Task: estimate the r²SCAN result for a (130) slab of LaPd3Pt2 (space group Cmmm, #65).
Answer: work function φ 4.32 eV

Task: estimate the r²SCAN result for a (0001) slab of WFeP8 (space group P-31c, #163) (outermost layer P, subsurface 3 P).
Answer: work function φ 5.10 eV